First-principles data

UBi (Pm-3m)
functional: SevenNet-l3i5 (machine-learned potential)
remark: without LO-TO splitting
highest zone-center phonon: 104 cm-1

Li3TaO4 (C2/m), +1% biaxial strain in the (001) plane
functional: r2SCAN
lattice constant a: 9.920 Å
lattice constant b: 3.071 Å
lattice constant c: 5.101 Å
density: 5.831 g/cm³
mean distance to the nearest neighbour: 1.983 Å
shortest distance from O to its first shell of neighbours: 1.936 Å

RbCu2HgCl6 (#2)
functional: r2SCAN+U+rVV10
volume: 25 Å³/atom

Mg6RhBi2 (#189)
functional: r2SCAN
bulk modulus: 48 GPa